| Crystal | Space group | System | Theory | Remark | Result |
|---|---|---|---|---|---|
| amorphous Si87Al13 oxynitride with 76% N | - | - | r2SCAN+rVV10 | a learned potential made the glass | dens. 2.950 g/cm^3; elastic modulus 213.454 GPa; average cation coordination 4.028; bond length averaged over all bonds 1.739 Å; formation energy per atom -1.485 eV atom⁻¹ |
| orthorhombic Ag2PS3 (silver hexathiohypodiphosphate) | P212121 | - | r2SCAN shifted to the HSE06 gap | - | long-wavelength index of refraction 2.57; ε_inf 6.59; n(589 nm) 2.75; birefringence in the long-wavelength limit 0.125; Δn at 589 nm 0.154; E_onset (direct absorption, α = 1/μm) 2.84 eV |
| delafossite YCuO2 | R-3m | O vacancy | HSE06 | further charges may be stable | E(+2/+1) - E_VBM 0.91 eV; E_CBM - E(+2/+1) 3.01 eV; E(+1/0) - E_VBM 1.22 eV; E_CBM - E(+1/0) 2.69 eV |
| orthorhombic Y3AlSe2 | Immm | - | r2SCAN+rVV10 | - | average interband contribution to Im(ε) in the 800–2500 nm range 21 |
| rhombohedral BaMg12Au6 | R-3m | - | r²SCAN | - | ħω_p 4.10 eV; RMS Fermi velocity 6.18 ×10⁵ m/s; product of electrical resistivity ρ and carrier mean free path λ 19.2 ×10⁻¹⁶ Ω m²; ωp,min 4.08 eV; max. plasma freq. 4.13 eV; electrical resistivity times electron mean free path (ρ·λ) for transport along the best axis 19.1 ×10⁻¹⁶ Ω m² |
| tetragonal TbBi2O4Br | P4/mmm | fluorine replacing oxygen (FO), in the growth that favours it most | r2SCAN with HSE06 band edges | - | formation energy at the VBM for charge state +1 -1.72 eV |
| hexagonal BaLa4Si3O13 | P-6 | - | r²SCAN | - | clamped-ion permittivity ε∞ computed with the r2SCAN functional 3.53 |
| monoclinic TaCo2B | P21/c | - | r²SCAN | - | electronic DOS at the Fermi energy 0.34 per eV per atom |
| orthorhombic PrNiGe | Pnma | - | r²SCAN | - | volume per atom 19.4 Å³ per atom |
| orthorhombic TaIrAu | Imm2 | - | r²SCAN | - | Ta quadrupolar coupling magnitude 211 MHz; Ta NQR frequency ν_NQR (highest line) 40.6 MHz |
| monoclinic SnWS3Se | C2/m | - | rev-vdW-DF2 | - | E_f -0.37 eV atom⁻¹ |
| NaCrSeS | R3m | - | r2SCAN shifted to the HSE06 gap | - | long-wavelength index of refraction 2.66; ε_inf 7.08; n(589 nm) 3.06; birefringence in the long-wavelength limit 0.291; Δn at 589 nm 0.454; E_onset (direct absorption, α = 1/μm) 2.39 eV |